Compound & Symmetry & Case & Functional & Result \\
\hline
Ca$_{2}$SnSbO$_{6}$ & P2$_{1}$/m & - & DFT-r2SCAN & volume per atom 12.8 Å³/atom \\
Pt8InAl2 & C2/m & - & DFT-r2SCAN & volume-normalised absorption cross-section of a small spherical particle in water over 400–700 nm 17 μm²/μm³; volume-normalised absorption cross-section of a small spherical particle in water over 700–1350 nm 4.1 μm²/μm³ \\
CsBiN & C2/m & - & r²SCAN+rVV10 & imaginary part of the interband dielectric function at 0.5 eV 19; imaginary part of the interband dielectric function at 0.75 eV 14; imaginary part of the interband dielectric function at 1 eV 12; imaginary part of the interband dielectric function at 1.25 eV 10; imaginary part of the interband dielectric function at 1.5 eV 8.3; imaginary part of the interband dielectric function at 2 eV 6.9 \\
CdS & R3m & holes & r²SCAN+SOC & Seebeck coefficient at 600 K and a carrier concentration of 1e+18 cm⁻³ 683 μV/K; Seebeck coefficient at 600 K and a carrier concentration of 1e+19 cm⁻³ 485 μV/K; Seebeck coefficient at 600 K and a carrier concentration of 1e+20 cm⁻³ 290 μV/K; Seebeck coefficient at 600 K and a carrier concentration of 1e+21 cm⁻³ 116 μV/K \\
Mg$_{2}$SeTe & P3m1 & - & DFT-r2SCAN & a-axis length 4.391 Å; length of lattice vector c 7.136 Å; density ρ 3.556 g/cm^3; average nearest-neighbor distance ⟨d$_{NN}$⟩ 2.631 Å; avg. distance from Se to its 4 NNs 2.618 Å \\
CuMnSnS$_{4}$ & Imma & - & DFT-r2SCAN & net magnetization 0.57 μB per atom \\
Sr$_{4}$Zr$_{3}$O$_{10}$ & I4/mmm & positive charge carriers (holes) & r²SCAN+SOC & Seebeck coefficient at 600 K and a carrier concentration of 1e+18 cm⁻³ 770 μV/K; Seebeck coefficient at 600 K and a carrier concentration of 1e+19 cm⁻³ 572 μV/K; Seebeck coefficient at 600 K and a carrier concentration of 1e+20 cm⁻³ 376 μV/K; Seebeck coefficient at 600 K and a carrier concentration of 1e+21 cm⁻³ 193 μV/K \\
SrO2 & Pnma & O 1s core level & DFT-HSE06 & VBM-referenced binding energy (BE) 529.15 eV \\
Cu3PTe4 & Pmn21 & - & r²SCAN+rVV10 & plasma energy 0.91 eV; root-mean-square Fermi velocity 2.65 ×10⁵ m/s; ρ$_{0λ}$ product 167 ×10⁻¹⁶ Ω m²; smallest principal plasma frequency 0.78 eV; maximum plasma frequency 1.07 eV; product of resistivity and electron mean free path along the most favourable axis 123 ×10⁻¹⁶ Ω m² \\
CaYAu$_{4}$ & Amm2 & - & DFT-r2SCAN & lightness in the CIE L*a*b* color space 82; a* coordinate in CIELAB color space -6; CIELAB b* 14; CIELAB chroma C* 15 \\
Hf$_{2}$TiC$_{3}$ & P$\bar{3}$m1 & - & DFT-r2SCAN & density ρ 10.40 g/cm^3; energy above the convex hull of competing phases 40 meV atom⁻¹; cohesive energy (E$_{coh}$) 7.72 eV per atom; N(E$_{F}$) 0.13 per eV per atom \\
ScAuGaAl & Pmmm & - & DFT-r2SCAN & reflectance at 450 nm 57 %; reflectance at 550 nm 57 %; reflectance at 633 nm 58 %; reflectance at 650 nm 59 % \\